monoclinic C1 Ge5 Si1 Sn1 (space group Cm, monoclinic); DFT-PBEsol; VRH shear modulus G 47.42 GPa; Young's modulus (Voigt–Reuss–Hill average) 118.3 GPa; maximum zone-centre vibrational frequency of the computational cell 628.5 cm-1; mixing energy relative to SnSi6C and SnGe6C in the Cm structure 16.35 meV atom⁻¹; Poisson's ratio (Voigt–Reuss–Hill average) 0.248; HV (empirical estimate) 7.160 GPa
rhombohedral As1 K1 Li2 (space group R3m, rhombohedral); DFT-PBEsol; VRH shear modulus G 11.75 GPa; Young's modulus (Voigt–Reuss–Hill average) 29.76 GPa; elastic tensor component C11 67.31 GPa; elastic tensor component C12 10.30 GPa; elastic tensor component C13 0.63 GPa
triclinic C4 Ca2 N4 S1 Se3 (space group P1, triclinic); DFT-PBEsol; VRH shear modulus G 16.30 GPa; Young's modulus (Voigt–Reuss–Hill average) 41.34 GPa; maximum zone-centre vibrational frequency of the computational cell 2027 cm-1; Poisson's ratio (Voigt–Reuss–Hill average) 0.268; longitudinal wave velocity of the polycrystalline aggregate 4.134 km/s; polycrystalline transverse sound velocity 2.327 km/s
Mg2Ag3Cd3 (space group P-6m2); PET-OMAD-S (machine-learned potential); VRH shear modulus G 35.62 GPa; Young's modulus (Voigt–Reuss–Hill average) 91.92 GPa; elastic tensor component C11 112.8 GPa; elastic tensor component C12 52.53 GPa; elastic tensor component C13 47.07 GPa; elastic tensor component C33 140.7 GPa
rhombohedral Ga3 Rh4 Sc1 (space group R-3m, rhombohedral); MACE-MPA-0 (machine-learned potential); VRH shear modulus G 65.81 GPa; Young's modulus (Voigt–Reuss–Hill average) 176.0 GPa; elastic tensor component C11 273.4 GPa; elastic tensor component C12 140.7 GPa; elastic tensor component C13 124.0 GPa; elastic tensor component C33 301.5 GPa
orthorhombic Au1 Pt1 Ti2 (space group Cmmm, orthorhombic); MACE-MPA-0 (machine-learned potential); VRH shear modulus G 48.65 GPa; Young's modulus (Voigt–Reuss–Hill average) 133.1 GPa; Poisson's ratio (Voigt–Reuss–Hill average) 0.368; longitudinal wave velocity of the polycrystalline aggregate 4.320 km/s; polycrystalline transverse sound velocity 1.973 km/s; Debye temperature ΘD from the average sound velocity 261.7 K
trigonal Co1 H6 Li1 Pb1 (space group P3m1, trigonal); MACE-MPA-0 (machine-learned potential); VRH shear modulus G 14.95 GPa; Young's modulus (Voigt–Reuss–Hill average) 40.06 GPa; Poisson's ratio (Voigt–Reuss–Hill average) 0.339; longitudinal wave velocity of the polycrystalline aggregate 3.433 km/s; polycrystalline transverse sound velocity 1.693 km/s; Debye temperature ΘD from the average sound velocity 263.8 K
hexagonal Be1 Na1 P1 (space group P-6m2, hexagonal); PET-MAD-S 1.6 (machine-learned potential); VRH shear modulus G 41.53 GPa; Young's modulus (Voigt–Reuss–Hill average) 98.31 GPa; elastic tensor component C11 186.3 GPa; elastic tensor component C12 36.52 GPa; elastic tensor component C13 2.55 GPa; elastic tensor component C33 72.08 GPa